Compound & Theory & Remark & Result \\
\hline
junction between SrxPb1−xTiO3 (x = 0.5) and AgTaO3, strained to AgTaO3 (001) & a dielectric-dependent hybrid + spin-orbit coupling & - & hole barrier from the first layer into the second 0.531 eV; theoretical first layer's gap 2.569 eV; theoretical second layer's gap 3.324 eV \\
junction between AlxGa1−xN (x = 0.0625) and AlxGa1−xN (x = 0.6875), strained to Al0.6875Ga0.3125N (10−10) & HSE06 + spin-orbit coupling & this method failed a lab check: barrier for holes & hole barrier from the first layer into the second 0.554 eV \\
junction between AlxGa1−xN (x = 0.4375) and AlxGa1−xN (x = 0.875), strained to GaN (0001) & HSE06 + spin-orbit coupling & this method failed a lab check: barrier for holes & hole barrier from the first layer into the second 0.190 eV \\
In0.4375Al0.5625P/AlAs0.6875P0.3125 on GaAs(001) & HSE06 + spin-orbit coupling & - & hole barrier from the first layer into the second -0.157 eV; theoretical first layer's gap 2.18 eV; theoretical second layer's gap 1.93 eV \\